Computed values

Calculations on GaInS2 (Pmn21, No. 31) with GGA-PBEsol yield a unit-cell volume of 170.7 Å³, a number of atoms in the cell of 8 and a volume per atom of 21.33 Å³.
With r²SCAN, we obtain for Nb2SnTa (Cmcm, No. 63) a unit-cell volume of 299.2 Å³ and a number of formula units Z of 4.
Calculations on CoSnGe (F-43m) with HSE yield a unit-cell volume (12 atoms) of 200.6 Å³.
With PET-MAD-S 1.6 (machine-learned potential), we obtain for As4CaMg5 (P-3m1, No. 164) a unit-cell volume of 222.2 Å³, a number of formula units Z of 1 and a volume per atom of 22.22 Å³.